Calculated properties

rutile-type iron difluoride; RPBE; conventional cell volume 78.96 Å³; number of atoms in the cell 6
Mg2HfTiN4 (P2/m); r2SCAN meta-GGA; conventional cell volume (8 atoms) 83.76 Å³